DFT results

C26H18F8N4O8 [P-1] by r2SCAN+rVV10 -> E_f -0.54 eV atom⁻¹
tetragonal AgGaS2(101)/tetragonal TeO2(110) heterostructure by r2SCAN+rVV10 with HSE06 band edges -> hole barrier from the film into the substrate 0.80 eV, electron barrier from the substrate into the film -1.05 eV
InCm2SbO7 [Imma, No. 74] by r2SCAN -> hole mass along the a-axis 1.3 m0, mh* along b 5.8 m0, hole effective mass along the c axis 8.6 m0
C13H11N7O3 [P2/c, No. 13] by r2SCAN+rVV10 -> electron effective mass along the a axis 3.4 m0, electron effective mass along b 27 m0
Au3CaSb2 [Immm, No. 71] by r2SCAN -> bare plasma frequency ωpl 3.31 eV, rms band velocity at the Fermi level 5.89 ×10⁵ m/s, ρ·λ 28.5 ×10⁻¹⁶ Ω m², smallest intraband plasma frequency 2.63 eV, highest plasma frequency ωp in any direction 3.92 eV, best-axis ρλ 21.6 ×10⁻¹⁶ Ω m²
FeSbO4 [Cmmm, No. 65], (131) slab, terminated by O over O and FeSb by r2SCAN+U -> surface formation energy 1.40 J/m^2
AlZnAsSe [Pmm2, No. 25] by r2SCAN -> ρ 4.48 g cm⁻³, E_coh 3.31 eV atom⁻¹
Hg2MgS3 [Cmc21, No. 36], (100) slab, terminated by HgS over MgS, from the bulk band edges by HSE06 -> surface EA 4.71 eV
Cr2FeN [Cmcm] by r2SCAN+SOC -> Cr orbital moment for magnetization along the b axis -0.012 μB
Ba2LaSbO6 [C2/m], Bi substituting for Sb, 1 in 4 by HSE06 -> calculated largest gap near EF 4.041 eV, calculated ε(lowest unoccupied) − ε(highest occupied) 4.041 eV
CsZnF4 [C2/c] by r2SCAN shifted to the HSE06 gap -> refractive index in the long-wavelength limit 2.13, high-frequency dielectric constant 4.55, 589 nm refractive index 3.25, Δn(λ → ∞) 0.110, optical anisotropy Δn (589 nm) 2.786, threshold energy for direct absorption of 1 per micrometer 1.87 eV
Cd5S3Te2 [Imm2, No. 44], biaxially strained by +0.75% in the (010) plane by PET-OMat-S (machine-learned potential) -> cell volume per atom 30.1 Å³ per atom